Computed values

Within r2SCAN+U, Cu2Sr4O7 (C2/m, no. 12) is found to have a net spin moment of 0.00 μ_B/atom.